Computed values

- Cr3Pt5 [Cmmm]: r²SCAN bulk modulus 214 GPa
- TiSiO4 [Cmmm]: rigid-ion Morse (force field) bulk modulus 268 GPa
- CsCO2F [P2_1/m]: r²SCAN bulk modulus 11 GPa
- Ni18MnO20 [I4/mmm]: r2SCAN+U bulk modulus 201 GPa
- half-Heusler HoNiBi: r²SCAN bulk modulus 91 GPa
- Hg3Al3S3IBr2 [P31m]: PET-OMat-S+D3(BJ) (machine-learned potential) bulk modulus 20 GPa
- AuGeP2 [I-42d]: MACE-MPA-0 (machine-learned potential) bulk modulus 57 GPa
- LaInPo2 [Amm2]: PET-MAD-S 1.6 (machine-learned potential) bulk modulus 44 GPa
- TbCuS2 [P2_1/c]: r²SCAN bulk modulus 88 GPa
- RbMgSb [P4/nmm]: PET-OMAD-S (machine-learned potential) bulk modulus 21 GPa
- LaPdCu2 [Cmcm]: r2SCAN+rVV10 bulk modulus 91 GPa
- Zr4TaNbN6 [P-62m]: r²SCAN bulk modulus 239 GPa